Calculated properties

crystal & space group & theory & remark & result \\
\hline
WCu$_{2}$O$_{4}$ & I4$_{1}$/amd, No. 141 & r2SCAN+U & - & magnetic moment 0.00 μB per formula unit \\
InHf$_{2}$N & P6$_{3}$/mmc, No. 194 & DFT-r2SCAN & - & magnetic moment per formula unit 0.00 μB \\
Pd$_{4}$Mn & I4/m, No. 87 & N12 & not the ground state & magnetic moment 4.92 μB per formula unit \\
WZn$_{3}$N$_{4}$ & Pmn2$_{1}$, No. 31 & DFT-r2SCAN & - & total spin moment 0.00 μB per formula unit \\
stannite HgCu$_{2}$SiTe$_{4}$ & I$\bar{4}$2m, No. 121 & DFT-PBEsol & - & total magnetic moment per formula unit 0.00 μB \\
LaTiSbS6 & P6322 & r2SCAN+rVV10 & - & total magnetic moment 0.00 μB per formula unit \\
Mg$_{3}$B$_{6}$C$_{8}$ & C2/c, No. 15 & DFT-r2SCAN & - & total magnetic moment 0.00 μB per formula unit \\
AlZn$_{2}$Ni$_{3}$ & P4/mmm, No. 123 & DFT-PBE & - & magnetic moment 0.00 μB per formula unit \\
CrLa$_{2}$O$_{6}$ & Fm$\bar{3}$m, No. 225 & DFT-PBE & - & magnetic moment 0.00 μB per formula unit \\
V8O & P42/mnm & DFT-HSE06 & - & magnetic moment 1.03 μB/formula unit \\
K6CaTeSe3 & P63mc & r2SCAN+rVV10 & - & net magnetic moment 0.00 μB per formula unit \\
Ge$_{2}$BSb & I$\bar{4}$2d, No. 122 & DFT-r2SCAN & - & magnetic moment 0.00 μB/formula unit \\
Ca2YbReO6 & P21/c & DFT-r2SCAN & - & magnetic moment 1.0 μB/formula unit \\
H$_{4}$MnO$_{2}$Br$_{2}$ & C2/m, No. 12 & DFT-PBEsol & not the ground state & magnetic moment 5.00 μB/formula unit \\
Pd$_{4}$Co$_{3}$Fe$_{8}$Mn & P4mm, No. 99 & optB88-vdW & another spin order may be lower & magnetic moment per formula unit 27.14 μB \\
beryllium dihydride (BeH$_{2}$) & P$\bar{4}$m2, No. 115 & DFT-r2SCAN & - & net magnetisation 0.00 μB per formula unit \\
rhombohedral dibismuth triselenide & - & vdW-DF3-opt2 & - & magnetic moment 0.00 μB per formula unit \\
EuCo3Si2 & Imma & PBE+U & another spin order may be lower & net magnetic moment 6.50 μB per formula unit \\
thorium(IV) carbide (ThC) & C2/m, No. 12 & DFT-r2SCAN & - & magnetic moment 0.2 μB/formula unit \\
AcAlCaO$_{4}$ & I4mm, No. 107 & DFT-r2SCAN & - & total spin moment per formula unit 0.00 μB \\
CuCoV$_{2}$Sc$_{2}$ & P4/mmm, No. 123 & vdW-DF-cx & another spin order may be lower & net moment per formula unit 0.67 μB \\
CaPtH2 & P4/mmm & DFT-r2SCAN & - & magnetic moment per formula unit 0.00 μB \\
Mn$_{2}$Pd & P$\bar{3}$m1, No. 164 & DFT-r2SCAN & not the ground state & magnetic moment 7.93 μB per formula unit \\
WNb$_{10}$PdSr$_{8}$Tl$_{4}$O$_{40}$ & Pm, No. 6 & r2SCANh & - & net magnetisation 0.00 μB per formula unit \\
WMnAg$_{2}$O$_{6}$ & R3, No. 146 & PBE0-1/3 & another spin order may be lower & net moment 3.0 μB/formula unit \\
Cu$_{2}$PrSrGe$_{2}$ & P$\bar{3}$m1, No. 164 & DFT-r2SCAN & 4f moments left out & magnetic moment per formula unit 0.00 μB \\
FeNaP$_{2}$S$_{7}$ & C2, No. 5 & LAK & another spin order may be lower & magnetic moment 3.00 μB/formula unit \\
Cr2P2O7 & C2/m & r2SCAN+U & - & net magnetic moment 0.00 μB per formula unit \\
LiAlSe2 & P-4m2, tetragonal & r2SCAN+rVV10 & - & total magnetic moment 0.00 μB/formula unit \\
In$_{2}$PtTe$_{4}$ & I4/m, No. 87 & DFT-r2SCAN & - & net magnetic moment 0.00 μB/formula unit \\
lithium aluminium oxide (LiAlO$_{2}$) & P4/nmm, No. 129 & r2SCAN+rVV10 & - & net magnetisation 0.00 μB per formula unit \\
In$_{2}$SiS & I$\bar{4}$2d, No. 122 & HSE06+D3 & - & magnetic moment per formula unit 0.00 μB \\